First-principles data

crystal & space group & method & remark & result \\
\hline
Cs2H4TeO6 & C2/c & r²SCAN+rVV10 & - & cell volume V 788.8 Å³; number of formula units Z 4 \\
CdZnS$_2$ & P3m1, #156 & Stillinger-Weber (force field) & - & unit cell volume 354.4 Å³; number of formula units Z 4; volume per atom 22.15 Å³ \\
Ti$_5$Al$_2$ & C2/m, #12 & EAM (force field) & doubtful: it relaxed to a cell whose proportions differ from the given one's by over 8% & conventional cell volume 239.2 Å³; number of formula units Z 2 \\
ZrTiO4 & I-4m2 & SevenNet-0+D3(BJ) (machine-learned potential) & - & unit cell volume (12 atoms) 157.9 Å³ \\